Calculated properties

DFT-r2SCAN gives CaLaNi2P2 (space group P-3m1) an energy of formation of -1.2 eV/atom.
r²SCAN+rVV10 predicts that TiSi2 (010) [Fddd] on a Cu2GeTe3 (010) substrate has a work of separation of 1.49 J/m², a shortest distance across of 2.25 Å and a contact potential of -0.262 eV.
DD-RSH-CAM predicts that O vacancy in Ge3Sb2O9 (space group P63/m) (remark: From another starting structure this defect rearranged the whole cell, so a lower form exists, its energies are upper limits, and its levels may be wrong) has a transition level above valence band (0/-1) of 4.80 eV, a transition level below conduction band (0/-1) of 1.04 eV, a transition level above valence band (-1/-2) of 4.97 eV and a transition level below conduction band (-1/-2) of 0.87 eV.
DFT-r2SCAN predicts that Rb2LaReN4 (space group I-4) has a mean electron mass of 0.72 m_e.